Calculated properties

Task: estimate the r²SCAN+SOC result for conduction electrons in Mg<sub>2</sub>TiO<sub>4</sub> (magnesium titanium oxide) in P4<sub>1</sub>22, tetragonal (remark: The electrons are so heavy that they may hop rather than move in bands, which the calculation assumes).
Answer: maximum PF/τ at room temperature 9.2 ×10¹⁰ W/(m K² s) and maximum PF/τ at 600 K 14 ×10¹⁰ W/(m K² s)

Q: What does r²SCAN+SOC give for conduction electrons in Na<sub>4</sub>Ti<sub>5</sub>O<sub>12</sub> (sodium titanium oxide) in C2/m, monoclinic (remark: The electrons are so heavy that they may hop rather than move in bands, which the calculation assumes)?
A: The maximum PF/τ at room temperature is 13 ×10¹⁰ W/(m K² s), the maximum PF/τ at 600 K is 22 ×10¹⁰ W/(m K² s) and the maximum PF/τ at 900 K is 25 ×10¹⁰ W/(m K² s).

Q: What does HSE06+SOC give for mobile holes (h⁺) in Sc<sub>2</sub>GaF<sub>9</sub> (scandium gallium fluoride) in P-3m1, trigonal?
A: The maximum PF/τ at room temperature is 35 ×10¹⁰ W/(m K² s), the maximum PF/τ at 600 K is 47 ×10¹⁰ W/(m K² s) and the maximum PF/τ at 900 K is 53 ×10¹⁰ W/(m K² s).

Q: What does HSE06+SOC give for conduction electrons in SrAg<sub>2</sub>GeS<sub>4</sub> in I222, orthorhombic?
A: The maximum PF/τ at room temperature is 2.8 ×10¹⁰ W/(m K² s), the maximum PF/τ at 600 K is 13 ×10¹⁰ W/(m K² s) and the maximum PF/τ at 900 K is 29 ×10¹⁰ W/(m K² s).

Task: estimate the r²SCAN+SOC result for electrons in Ba2Si in Pnma (remark: The undoped crystal's own electrons and holes change the coefficient by 10 μV/K or more up to 10¹⁸ per cm³ at 300 K, up to 10¹⁹ at 600 K and up to 10²⁰ at 900 K, and the second set's often at heavier doping and lower temperature too. Those values hang on the gap, and on giving electrons and holes the same relaxation time. r2SCAN usually makes a gap too narrow. HSE06 gives these bands a gap of 0.32 eV).
Answer: maximum PF/τ at room temperature 2.2 ×10¹⁰ W/(m K² s)

Task: estimate the r²SCAN+SOC result for conduction electrons in beta-HfMo<sub>2</sub>O<sub>8</sub>.
Answer: maximum PF/τ at room temperature 6.6 ×10¹⁰ W/(m K² s), maximum PF/τ at 600 K 15 ×10¹⁰ W/(m K² s) and maximum PF/τ at 900 K 18 ×10¹⁰ W/(m K² s)

Q: What does r²SCAN+SOC give for holes in IrGeP in Pmn21 (remark: The undoped crystal's own electrons and holes change the coefficient by 10 μV/K or more up to 10¹⁸ per cm³ at 300 K, up to 10¹⁹ at 600 K and up to 10²⁰ at 900 K, and the second set's often at heavier doping and lower temperature too. Those values hang on the gap, and on giving electrons and holes the same relaxation time. r2SCAN usually makes a gap too narrow. HSE06 gives these bands a gap of 0.45 eV)?
A: The highest power factor normalised by the relaxation time at room temperature with a Seebeck coefficient of magnitude no less than 100 microvolts per K is 18 ×10¹⁰ W/(m K² s).

Q: What does r²SCAN+SOC give for mobile holes (h⁺) in C<sub>8</sub>H<sub>8</sub>CaO<sub>8</sub> in P-1, triclinic (remark: The holes are so heavy that they may hop rather than move in bands, which the calculation assumes)?
A: The maximum PF/τ at room temperature is 0.45 ×10¹⁰ W/(m K² s), the maximum PF/τ at 600 K is 0.29 ×10¹⁰ W/(m K² s) and the maximum PF/τ at 900 K is 0.25 ×10¹⁰ W/(m K² s).

Q: What does HSE06+SOC give for mobile holes (h⁺) in NH<sub>4</sub>BAsO<sub>4</sub>F in Cc, monoclinic (remark: The holes are so heavy that they may hop rather than move in bands, which the calculation assumes)?
A: The maximum PF/τ at room temperature is 5.1 ×10¹⁰ W/(m K² s), the maximum PF/τ at 600 K is 4.7 ×10¹⁰ W/(m K² s) and the maximum PF/τ at 900 K is 4.6 ×10¹⁰ W/(m K² s).

Q: What does r²SCAN+SOC give for holes in ErBi2O4I in P4/mmm?
A: The maximum PF/τ at room temperature is 18 ×10¹⁰ W/(m K² s), the maximum PF/τ at 600 K is 34 ×10¹⁰ W/(m K² s) and the maximum PF/τ at 900 K is 50 ×10¹⁰ W/(m K² s).

Q: What does r²SCAN+SOC give for conduction electrons in NaH<sub>2</sub>AsO<sub>4</sub>·H<sub>2</sub>O in P2<sub>1</sub>/m, monoclinic?
A: The maximum PF/τ at room temperature is 3.1 ×10¹⁰ W/(m K² s), the maximum PF/τ at 600 K is 8.5 ×10¹⁰ W/(m K² s) and the maximum PF/τ at 900 K is 15 ×10¹⁰ W/(m K² s).

Task: estimate the HSE06+SOC result for conduction electrons in Na<sub>2</sub>SiO<sub>3</sub> in Cmc2<sub>1</sub>, orthorhombic.
Answer: maximum PF/τ at room temperature 2.9 ×10¹⁰ W/(m K² s), maximum PF/τ at 600 K 8.1 ×10¹⁰ W/(m K² s) and maximum PF/τ at 900 K 15 ×10¹⁰ W/(m K² s)

Task: estimate the HSE06+SOC result for mobile holes (h⁺) in Ag<sub>3</sub>GeF<sub>7</sub> in Cm, monoclinic (remark: The holes are so heavy that they may hop rather than move in bands, which the calculation assumes).
Answer: maximum PF/τ at room temperature 13 ×10¹⁰ W/(m K² s), maximum PF/τ at 600 K 15 ×10¹⁰ W/(m K² s) and maximum PF/τ at 900 K 14 ×10¹⁰ W/(m K² s)

Q: What does HSE06+SOC give for holes in ZnIr2S4 in Fd-3m?
A: The maximum PF/τ at room temperature is 34 ×10¹⁰ W/(m K² s), the maximum PF/τ at 600 K is 59 ×10¹⁰ W/(m K² s) and the maximum PF/τ at 900 K is 74 ×10¹⁰ W/(m K² s).

Task: estimate the HSE06+SOC result for mobile holes (h⁺) in PbSe (lead selenide) in P6<sub>3</sub>mc, hexagonal.
Answer: maximum PF/τ at room temperature 5.1 ×10¹⁰ W/(m K² s), maximum PF/τ at 600 K 18 ×10¹⁰ W/(m K² s) and maximum PF/τ at 900 K 35 ×10¹⁰ W/(m K² s)

Task: estimate the HSE06+SOC result for conduction electrons in rock-salt CsH.
Answer: maximum PF/τ at room temperature 11 ×10¹⁰ W/(m K² s), maximum PF/τ at 600 K 31 ×10¹⁰ W/(m K² s) and maximum PF/τ at 900 K 56 ×10¹⁰ W/(m K² s)

Task: estimate the r²SCAN+SOC result for electrons in Zn2GeS4 in I-42m.
Answer: highest power factor normalised by the relaxation time at room temperature with a Seebeck coefficient of magnitude no less than 100 microvolts per K 11 ×10¹⁰ W/(m K² s)

Q: What does r²SCAN+SOC give for mobile holes (h⁺) in cubic vacancy-ordered double perovskite Rb<sub>2</sub>SnI<sub>6</sub> (remark: The undoped crystal's own electrons and holes change the coefficient by 10 μV/K or more up to 10¹⁹ per cm³ at 300 K, up to 10²⁰ at 600 K and up to 10²⁰ at 900 K, and the second set's often at heavier doping and lower temperature too. Those values, of which some even have their sign reversed, hang on the gap, and on giving electrons and holes the same relaxation time. r2SCAN usually makes a gap too narrow. HSE06 gives these bands a gap of 0.56 eV)?
A: The maximum PF/τ at room temperature is 8.7 ×10¹⁰ W/(m K² s), the maximum PF/τ at 600 K is 24 ×10¹⁰ W/(m K² s) and the maximum PF/τ at 900 K is 32 ×10¹⁰ W/(m K² s).

Q: What does HSE06+SOC give for mobile holes (h⁺) in CaGeSe<sub>2</sub> in Pm, monoclinic?
A: The highest power factor normalised by the relaxation time at room temperature with a Seebeck coefficient of magnitude no less than 100 microvolts per K is 4.5 ×10¹⁰ W/(m K² s), the highest power factor normalised by the relaxation time at 600 K with a Seebeck coefficient of magnitude no less than 100 microvolts per K is 25 ×10¹⁰ W/(m K² s) and the highest power factor normalised by the relaxation time at 900 K with a Seebeck coefficient of magnitude no less than 100 microvolts per K is 53 ×10¹⁰ W/(m K² s).

Task: estimate the r²SCAN+SOC result for holes in 1T-ZrTe2 in P-3m1 (remark: The undoped crystal's own electrons and holes change the coefficient by 10 μV/K or more up to 10²⁰ per cm³ at 300 K, up to 10²¹ at 600 K and up to 10²¹ at 900 K, and the second set's often at heavier doping and lower temperature too. Those values, of which some even have their sign reversed, hang on the overlap, and on giving electrons and holes the same relaxation time. r2SCAN can close a real gap. HSE06 gives these bands no gap).
Answer: maximum PF/τ at room temperature 0.55 ×10¹⁰ W/(m K² s), maximum PF/τ at 600 K 1.1 ×10¹⁰ W/(m K² s) and maximum PF/τ at 900 K 1.1 ×10¹⁰ W/(m K² s)

Q: What does r²SCAN+SOC give for conduction electrons in Ba<sub>3</sub>Te<sub>4</sub>O<sub>11</sub> in P-1, triclinic?
A: The maximum PF/τ at room temperature is 4.8 ×10¹⁰ W/(m K² s), the maximum PF/τ at 600 K is 4.7 ×10¹⁰ W/(m K² s) and the maximum PF/τ at 900 K is 4.5 ×10¹⁰ W/(m K² s).

Task: estimate the HSE06+SOC result for mobile holes (h⁺) in cubic LaGaO<sub>3</sub>.
Answer: maximum PF/τ at room temperature 100 ×10¹⁰ W/(m K² s), maximum PF/τ at 600 K 170 ×10¹⁰ W/(m K² s) and maximum PF/τ at 900 K 200 ×10¹⁰ W/(m K² s)

Task: estimate the HSE06+SOC result for holes in KHTeOF4 in P21 (remark: The holes are so heavy that they may hop rather than move in bands, which the calculation assumes).
Answer: maximum PF/τ at room temperature 13 ×10¹⁰ W/(m K² s), maximum PF/τ at 600 K 16 ×10¹⁰ W/(m K² s) and maximum PF/τ at 900 K 16 ×10¹⁰ W/(m K² s)

Task: estimate the HSE06+SOC result for mobile holes (h⁺) in Hg<sub>2</sub>Ge<sub>2</sub>AsP<sub>3</sub> in C2, monoclinic.
Answer: highest power factor normalised by the relaxation time at room temperature with a Seebeck coefficient of magnitude no less than 100 microvolts per K 5.6 ×10¹⁰ W/(m K² s) and highest power factor normalised by the relaxation time at 600 K with a Seebeck coefficient of magnitude no less than 100 microvolts per K 26 ×10¹⁰ W/(m K² s)